Within r²SCAN, V2RuC [R-3m, #166] is found to have a V 3d partial density of states at the Fermi level per eV per V atom of 0.86, a Ru 4d partial density of states at the Fermi level per eV per Ru atom of 0.76 and a C 2p partial density of states at the Fermi level per eV per C atom of 0.059. Zr4AuC2Sb [P-6m2] was studied in r²SCAN, where its Zr 4d partial density of states at the Fermi level per eV per Zr atom equals 0.84, its Au 5d partial density of states at the Fermi level per eV per Au atom equals 0.11, its C 2p partial density of states at the Fermi level per eV per C atom equals 0.15, its Sb 5s partial density of states at the Fermi level per eV per Sb atom equals 0.008 and its Sb 5p partial density of states at the Fermi level per eV per Sb atom equals 0.37. Within r²SCAN, Mo6PtGe [Pm-3, #200] is found to have a Mo 4d partial density of states at the Fermi level per eV per Mo atom of 0.49, a Pt 5d partial density of states at the Fermi level per eV per Pt atom of 0.42, a Ge 4s partial density of states at the Fermi level per eV per Ge atom of 0.005 and a Ge 4p partial density of states at the Fermi level per eV per Ge atom of 0.13. Within r²SCAN, Ba3Au2Zn4 [C2/m, #12] is found to have a Ba 5d partial density of states at the Fermi level per eV per Ba atom of 0.85, an Au 5d partial density of states at the Fermi level per eV per Au atom of 0.042 and a Zn 3d partial density of states at the Fermi level per eV per Zn atom of 0.005. Within r²SCAN, Sc5SbS4 [Immm, #71] is found to have a Sc 3d partial density of states at the Fermi level per eV per Sc atom of 0.85, a Sb 5s partial density of states at the Fermi level per eV per Sb atom of 0.007, a Sb 5p partial density of states at the Fermi level per eV per Sb atom of 0.11 and a S 3p partial density of states at the Fermi level per eV per S atom of 0.062. Within r²SCAN, NiZn5 [Amm2, #38] is found to have a Ni 3d partial density of states at the Fermi level per eV per Ni atom of 0.64 and a Zn 3d partial density of states at the Fermi level per eV per Zn atom of 0.007. Ni8N [Fm-3m] was studied in r²SCAN, where its Ni 3d partial density of states at the Fermi level per eV per Ni atom equals 1.21 and its N 2p partial density of states at the Fermi level per eV per N atom equals 0.37. Within r²SCAN, Zr6Ir2N [P21/c, #14] is found to have a Zr 4d partial density of states at the Fermi level per eV per Zr atom of 0.77, an Ir 5d partial density of states at the Fermi level per eV per Ir atom of 0.33 and a N 2p partial density of states at the Fermi level per eV per N atom of 0.056. NbPd9Cu2 [P4/mmm] was studied in r²SCAN, where its Nb 4d partial density of states at the Fermi level per eV per Nb atom equals 1.08, its Pd 4d partial density of states at the Fermi level per eV per Pd atom equals 0.88 and its Cu 3d partial density of states at the Fermi level per eV per Cu atom equals 0.32. Within r²SCAN, Y4PdBi [P21/m, #11] is found to have an Y 4d partial density of states at the Fermi level per eV per Y atom of 0.85, a Pd 4d partial density of states at the Fermi level per eV per Pd atom of 0.12, a Bi 6s partial density of states at the Fermi level per eV per Bi atom of 0.015 and a Bi 6p partial density of states at the Fermi level per eV per Bi atom of 0.12. Within r²SCAN, TaNb12Al3 [Pmmm, #47] is found to have a Ta 5d partial density of states at the Fermi level per eV per Ta atom of 0.73, a Nb 4d partial density of states at the Fermi level per eV per Nb atom of 1.16 and an Al 3p partial density of states at the Fermi level per eV per Al atom of 0.31. La2Ir3ZnSb4 [P-4m2] was studied in r²SCAN, where its La 5d partial density of states at the Fermi level per eV per La atom equals 0.58, its La 4f partial density of states at the Fermi level per eV per La atom equals 0.12, its Ir 5d partial density of states at the Fermi level per eV per Ir atom equals 0.41, its Zn 3d partial density of states at the Fermi level per eV per Zn atom equals 0.010, its Sb 5s partial density of states at the Fermi level per eV per Sb atom equals 0.046 and its Sb 5p partial density of states at the Fermi level per eV per Sb atom equals 0.26. Within r²SCAN, ScMn5Al7 [Imm2] is found to have a Sc 3d partial density of states at the Fermi level per eV per Sc atom of 0.58, a Mn 3d partial density of states at the Fermi level per eV per Mn atom of 0.80 and an Al 3p partial density of states at the Fermi level per eV per Al atom of 0.20. VCr4Ir5 [P4/mmm, #123] was studied in r²SCAN, where its V 3d partial density of states at the Fermi level per eV per V atom equals 1.44, its Cr 3d partial density of states at the Fermi level per eV per Cr atom equals 1.05 and its Ir 5d partial density of states at the Fermi level per eV per Ir atom equals 0.75. Sr2Mg5Zn12 [R-3m] was studied in r²SCAN, where its Sr 4d partial density of states at the Fermi level per eV per Sr atom equals 0.81 and its Zn 3d partial density of states at the Fermi level per eV per Zn atom equals 0.005. Within r²SCAN, Y4Pd12Cu [Im-3m, #229] is found to have an Y 4d partial density of states at the Fermi level per eV per Y atom of 0.30, a Pd 4d partial density of states at the Fermi level per eV per Pd atom of 0.092 and a Cu 3d partial density of states at the Fermi level per eV per Cu atom of 0.29. Mn2Pd6B [P4/mmm, #123] was studied in r²SCAN, where its Mn 3d partial density of states at the Fermi level per eV per Mn atom equals 0.10, its Pd 4d partial density of states at the Fermi level per eV per Pd atom equals 0.11 and its B 2p partial density of states at the Fermi level per eV per B atom equals 0.21. La2MgGa [Cmcm, #63] was studied in r²SCAN, where its La 5d partial density of states at the Fermi level per eV per La atom equals 0.92, its La 4f partial density of states at the Fermi level per eV per La atom equals 0.10, its Ga 4s partial density of states at the Fermi level per eV per Ga atom equals 0.042 and its Ga 4p partial density of states at the Fermi level per eV per Ga atom equals 0.43. Ti2IrB2 [P4/mbm, #127] was studied in r²SCAN, where its Ti 3d partial density of states at the Fermi level per eV per Ti atom equals 0.69, its Ir 5d partial density of states at the Fermi level per eV per Ir atom equals 0.38 and its B 2p partial density of states at the Fermi level per eV per B atom equals 0.095. Within r²SCAN, η-Ti3N2 is found to have a Ti 3d partial density of states at the Fermi level per eV per Ti atom of 0.50 and a N 2p partial density of states at the Fermi level per eV per N atom of 0.070. Sr5MgZn4 [P4/mmm, #123] was studied in r²SCAN, where its Sr 4d partial density of states at the Fermi level per eV per Sr atom equals 0.82 and its Zn 3d partial density of states at the Fermi level per eV per Zn atom equals 0.005. Within r2SCAN+rVV10, Cs2Lu7CCl18 [R-3, #148] is found to have a Lu 5d partial density of states at the Fermi level per eV per Lu atom of 1.23, a Lu 4f partial density of states at the Fermi level per eV per Lu atom of 0.002, a C 2p partial density of states at the Fermi level per eV per C atom of 0.001 and a Cl 3p partial density of states at the Fermi level per eV per Cl atom of 0.055. Within r²SCAN, Sr2Ag4In3Ga [P-4m2, #115] is found to have a Sr 4d partial density of states at the Fermi level per eV per Sr atom of 0.57, an Ag 4d partial density of states at the Fermi level per eV per Ag atom of 0.066, an In 5s partial density of states at the Fermi level per eV per In atom of 0.062, an In 5p partial density of states at the Fermi level per eV per In atom of 0.76, a Ga 4s partial density of states at the Fermi level per eV per Ga atom of 0.083 and a Ga 4p partial density of states at the Fermi level per eV per Ga atom of 0.55. Within r²SCAN, Ba4Pd3Au [Pmm2, #25] is found to have a Ba 5d partial density of states at the Fermi level per eV per Ba atom of 0.49, a Pd 4d partial density of states at the Fermi level per eV per Pd atom of 0.069 and an Au 5d partial density of states at the Fermi level per eV per Au atom of 0.027. Within r²SCAN, SrPt2AlSn [P21/m, #11] is found to have a Sr 4d partial density of states at the Fermi level per eV per Sr atom of 0.54, a Pt 5d partial density of states at the Fermi level per eV per Pt atom of 0.32, an Al 3p partial density of states at the Fermi level per eV per Al atom of 0.74, a Sn 5s partial density of states at the Fermi level per eV per Sn atom of 0.070 and a Sn 5p partial density of states at the Fermi level per eV per Sn atom of 0.51. Within r²SCAN, Nb3MoMn2 [P4/mmm] is found to have a Nb 4d partial density of states at the Fermi level per eV per Nb atom of 0.47, a Mo 4d partial density of states at the Fermi level per eV per Mo atom of 0.36 and a Mn 3d partial density of states at the Fermi level per eV per Mn atom of 0.55. Within r²SCAN, TaWO6 [Fm-3m, #225] is found to have a Ta 5d partial density of states at the Fermi level per eV per Ta atom of 0.005, a W 5d partial density of states at the Fermi level per eV per W atom of 0.002 and an O 2p partial density of states at the Fermi level per eV per O atom of 0.43. LaMgIn2 [Fm-3m, #225] was studied in r²SCAN, where its La 5d partial density of states at the Fermi level per eV per La atom equals 0.56, its La 4f partial density of states at the Fermi level per eV per La atom equals 0.19, its In 5s partial density of states at the Fermi level per eV per In atom equals 0.079 and its In 5p partial density of states at the Fermi level per eV per In atom equals 0.45. NaLiRhO3 [C2/m, #12] was studied in r²SCAN, where its Rh 4d partial density of states at the Fermi level per eV per Rh atom equals 1.92 and its O 2p partial density of states at the Fermi level per eV per O atom equals 0.44. Within r²SCAN, TiPdZnIn [F-43m] is found to have a Ti 3d partial density of states at the Fermi level per eV per Ti atom of 1.25, a Pd 4d partial density of states at the Fermi level per eV per Pd atom of 0.22, a Zn 3d partial density of states at the Fermi level per eV per Zn atom of 0.008, an In 5s partial density of states at the Fermi level per eV per In atom of 0.021 and an In 5p partial density of states at the Fermi level per eV per In atom of 0.19. Within r²SCAN, PdZn2Al [P4/mmm, #123] is found to have a Pd 4d partial density of states at the Fermi level per eV per Pd atom of 0.11, a Zn 3d partial density of states at the Fermi level per eV per Zn atom of 0.007 and an Al 3p partial density of states at the Fermi level per eV per Al atom of 0.36. Within r²SCAN, La2Cu4Zn3Al [P-4m2, #115] is found to have a La 5d partial density of states at the Fermi level per eV per La atom of 1.39, a La 4f partial density of states at the Fermi level per eV per La atom of 0.091, a Cu 3d partial density of states at the Fermi level per eV per Cu atom of 0.10, a Zn 3d partial density of states at the Fermi level per eV per Zn atom of 0.011 and an Al 3p partial density of states at the Fermi level per eV per Al atom of 0.60.